Calculated properties

Compound  Symmetry  Case  experimental value  Theory  Result
CaAuAs  P63/mmc  -  -  DFT-r2SCAN  S_vib(50 K) 22.2 J/(mol K); S_vib(100 K) 54.3 J/(mol K); S_vib(200 K) 98.7 J/(mol K); S_vib(298 K) 126.9 J/(mol K); S_vib(600 K) 178.5 J/(mol K); S_vib(1000 K) 216.3 J/(mol K)
ReB2-type MnB2  -  double counting: fixed, bands: r2scan, kelvin: 600  MnB2 (P6/mmm): Sommerfeld coefficient = 2.799 mJ/(mol K²)  r2SCAN+DMFT at 600 K with a fixed double counting  minimum of the magnetic-ion character at the VBM and at the CBM (DMFT, 0 if gapless or if the gap is set by a wide band) 0.00 %; electronic heat capacity coefficient by DMFT 2.7 mJ/(mol K²)
Cu2FeInS4  I-42m  -  -  DFT-r2SCAN  S_vib(50 K) 31.2 J/(mol K); S_vib(100 K) 86.4 J/(mol K); S_vib(200 K) 181.6 J/(mol K); S_vib(298 K) 251.2 J/(mol K); S_vib(600 K) 383.2 J/(mol K); S_vib(1000 K) 484.0 J/(mol K)
Ca2IrO4  #189  -  -  DFT-r2SCAN  energy above hull (E_hull) 44 meV per atom; atomisation energy per atom 5.48 eV atom⁻¹; density of states at the Fermi level 0.18 per eV per atom; γ_bare 3.01 mJ/(mol K²); D_calc 6.65 g/cm^3; formation energy per atom including spin-orbit coupling -2.259 eV atom⁻¹
Cs2Al2O(PO4)2  #2  -  -  DFT-r2SCAN  S_vib(50 K) 52 J/(mol K); S_vib(100 K) 123 J/(mol K); S_vib(200 K) 236 J/(mol K); S_vib(298 K) 326 J/(mol K); S_vib(600 K) 530 J/(mol K); S_vib(1000 K) 704 J/(mol K)
Heusler Co2FeSn  -  -  -  DFT-r2SCAN  energy above hull (E_hull) 59 meV per atom; atomisation energy per atom 4.40 eV atom⁻¹; density of states at the Fermi level 0.14 per eV per atom; γ_bare 1.36 mJ/(mol K²); D_calc 9.17 g/cm^3; formation energy per atom including spin-orbit coupling -0.050 eV atom⁻¹
CaF2  #225  -  linear thermal expansion coefficient = 19 10⁻⁶/K (approximate), Grüneisen parameter = 1.825 (fluorite, 298 K, pulse ultrasonic), heat capacity = 67.03 J/(mol K) (fluorite, 298 K), standard entropy = 68.9 J/(mol K) (fluorite, 298.15 K)  DFT-PBEsol  average linear CTE at room temperature 18.28 ppm/K; mode-averaged Grüneisen parameter at room temperature 1.761; C_p at room temperature 67.53 J/(mol K); S_298.15 68.76 J/(mol K)
ZrPd2Pt  #63  -  -  DFT-r2SCAN  energy above hull (E_hull) 0.0 meV per atom; atomisation energy per atom 5.84 eV atom⁻¹; density of states at the Fermi level 0.28 per eV per atom; γ_bare 2.64 mJ/(mol K²); D_calc 12.86 g/cm^3; formation energy per atom including spin-orbit coupling -0.932 eV atom⁻¹